Calculated properties

According to r²SCAN, intermetallic WNi4Pd [F-43m] has a distance to the convex hull of 35 meV per atom, an E_coh of 5.14 eV/atom, an electronic density of states at the Fermi level N(EF) of 0.77 per eV per atom, a Sommerfeld parameter γ from the bare DOS at EF of 10.92 mJ/(mol K²), a volumetric mass density of 12.33 g/cm3 and a ΔHf (incl. SOC) of -0.023 eV/atom.

At the r²SCAN level, intermetallic Hf2Ni2Pd [P4/mbm] shows a distance to the convex hull of 10 meV per atom, an E_coh of 5.82 eV/atom, an electronic density of states at the Fermi level N(EF) of 0.61 per eV per atom, a Sommerfeld parameter γ from the bare DOS at EF of 7.15 mJ/(mol K²), a volumetric mass density of 12.44 g/cm3 and a ΔHf (incl. SOC) of -0.598 eV/atom.

At the r2SCAN+U level, KNp2Cl8 [P-1] shows a distance to the convex hull of 27 meV per atom, an electronic density of states at the Fermi level N(EF) of 0.42 per eV per atom, a Sommerfeld parameter γ from the bare DOS at EF of 11.0 mJ/(mol K²), a volumetric mass density of 4.61 g/cm3 and a N(EF) with SOC of 0.50 per eV per atom.

At the r²SCAN level, the yttrium plutonium oxide YPu4O10 [I4/m] shows a distance to the convex hull of 9 meV per atom, an E_coh of 6.58 eV/atom, an electronic density of states at the Fermi level N(EF) of 0.37 per eV per atom, a Sommerfeld parameter γ from the bare DOS at EF of 13.1 mJ/(mol K²), a volumetric mass density of 10.56 g/cm3 and a ΔHf (incl. SOC) of -3.590 eV/atom.